Calculated properties

## AlAuAg2F6 (space group C2/m, no. 12)
r2SCAN results
rms displacement at 298 K (Al, a): 0.091 Å
rms displacement at 298 K (Al, b): 0.111 Å
rms displacement at 298 K (Al, c): 0.105 Å
rms displacement at 298 K (F, a): 0.123 Å
rms displacement at 298 K (F, b): 0.164 Å
rms displacement at 298 K (F, c): 0.148 Å

## Ga2CoZr6 (space group P-62m, no. 189)
r2SCAN results
rms displacement at 298 K (Zr, c): 0.085 Å
rms displacement at 298 K (Zr, perpendicular to c): 0.077 Å
rms displacement at 298 K (Co, c): 0.088 Å
rms displacement at 298 K (Co, perpendicular to c): 0.086 Å
rms displacement at 298 K (Ga, c): 0.115 Å
rms displacement at 298 K (Ga, perpendicular to c): 0.080 Å